DFT results

According to PET-OMat-S (machine-learned potential), As3Sb [Pm] has a unit cell volume of 99.01 Å³ and a number of formula units Z of 1.

According to MEAM (force field), MnFeCoNi5 [Pmm2] has a volume of the unit cell (Z = 1) of 90.14 Å³ and a volume per atom of 11.27 Å³.